First-principles data

tetragonal Ca6MgCd3Ga2 (I4mm, #107) / DFT-PBEsol / unit cell volume: 626.4 Å³ / number of atoms in the cell: 24 / volume per atom: 26.10 Å³
orthorhombic Ba2Ir2RhAuB4 (C222, #21) / DFT (r2SCAN) / cell volume: 355.7 Å³ / number of formula units Z: 2
rhombohedral Mg2LaSbO6 (R3, #146) / DFT (r2SCAN) / conventional cell volume (hexagonal axes): 363.3 Å³ / number of atoms in the cell: 30 / volume per atom: 12.11 Å³
InGa3Se4 (P3m1) / PBE+D3(BJ) / unit-cell volume (8 atoms): 204.3 Å³
triclinic LiGaSiTeS3 (P1, #1) / DFT (r2SCAN) / volume of the conventional unit cell (7 atoms): 164.8 Å³
tetragonal Nb2MoB2 (P4/mbm, #127) / DFT-PBE / unit-cell volume: 122.9 Å³ / number of atoms in the cell: 10
hexagonal ScP (P-6m2, #187) / SOGGA / conventional cell volume: 37.53 Å³ / number of formula units Z: 1
tetragonal Mo5PtAl2 (P-4m2, #115) / EAM (force field) / unit cell volume: 130.2 Å³ / number of atoms in the cell: 8
trigonal MnGeTeO6 (P-31c, #163) / HSE06+D3 / unit cell volume: 198.5 Å³ / number of atoms in the cell: 18
orthorhombic Zr5Ga2Si2 (Cmce, #64) / DFT (r2SCAN) / unit cell volume: 696.6 Å³ / number of atoms in the cell: 36
trigonal MgTiMoO6 (P3, #143) / DFT (r2SCAN) / unit-cell volume (Z = 1): 99.18 Å³ / volume per atom: 11.02 Å³
tetragonal Hf2Pd3Hg (P4mm, #99) / DFT (r2SCAN) / volume of the conventional unit cell (6 atoms): 105.9 Å³
tetragonal NbFe2 (I4/mmm, #139) / DFT (r2SCAN) / unit cell volume (6 atoms): 82.44 Å³
rhombohedral BaSrAgGe (R3m, #160) / DFT (r2SCAN) / unit cell volume (hexagonal axes): 471.5 Å³ / number of formula units Z: 3
monoclinic MnFePt4Ni4 (P2/m, #10) / DFT-PBEsol (remark: not the ground state) / volume of the unit cell: 128.6 Å³ / number of atoms in the cell: 10
orthorhombic CoPt2Cu4 (Immm, #71) / MACE-MPA-0 (machine-learned potential) / unit cell volume: 182.5 Å³ / number of atoms in the cell: 14
monoclinic Ni3GaAs3 (Cm, #8) / r2SCAN+rVV10 / volume of the conventional unit cell: 206.5 Å³ / number of formula units Z: 2
WRu3Si2 (P4/mmm) / DFT (r2SCAN) / conventional cell volume (Z = 1): 78.48 Å³
mu-W6Fe7 / PET-OMat-S (machine-learned potential) / unit cell volume (hexagonal axes, Z = 3): 505.7 Å³
orthorhombic AlInSb2 (Ima2, #46) / SevenNet-0 (machine-learned potential) / volume of the conventional unit cell: 1065 Å³ / number of formula units Z: 8
monoclinic CaVO(AsO4) (P21, #4) / DFT (r2SCAN) / cell volume (32 atoms): 394.2 Å³ / volume per atom: 12.32 Å³
tetragonal PdFeOTe (P4/nmm, #129) / CHGNet 0.3.0 (machine-learned potential) (remark: doubtful: it relaxed to a cell whose proportions differ from the given one's by over 8%) / cell volume V: 153.4 Å³ / number of formula units Z: 2
tetragonal Ga2AsP (P-4m2, #115) / hybrid DFT (HSE06) / unit cell volume: 173.0 Å³ / number of atoms in the cell: 8
rhombohedral Cs4RbCuSb2 (R-3m, #166) / DFT-PBEsol / unit-cell volume (hexagonal axes): 1010 Å³ / number of formula units Z: 3
TiNbZr4Zn6 (I4/mmm) / DFT-PBEsol / unit cell volume: 407.6 Å³ / number of formula units Z: 2
tetragonal BaPdSiGe2 (I4mm, #107) / DFT (r2SCAN) / volume of the unit cell: 210.7 Å³ / number of atoms in the cell: 10 / volume per atom: 21.07 Å³
monoclinic YFeNb2O8 (P2/c, #13) / PBE+U / conventional cell volume (24 atoms): 296.6 Å³
hexagonal Zr3Ti2Mn3 (P6mm, #183) / DFT (r2SCAN) / unit cell volume (24 atoms): 427.7 Å³ / volume per atom: 17.82 Å³
Ba2CaMgCd2P2As2 (Cm) / PET-MAD-S 1.6 (machine-learned potential) / volume of the unit cell: 524.9 Å³ / number of atoms in the cell: 20 / volume per atom: 26.24 Å³
tetragonal FeNiAl2 (P4/mmm, #123) / DFT (r2SCAN) / volume of the conventional unit cell (4 atoms): 46.30 Å³ / volume per atom: 11.58 Å³
monoclinic Ti2S2SeTe (Pm, #6) / rVV10 / volume of the unit cell: 137.2 Å³ / number of formula units Z: 1 / volume per atom: 22.87 Å³
BaIn (I4/mmm) / DFT (r2SCAN) / volume of the unit cell (16 atoms): 600.3 Å³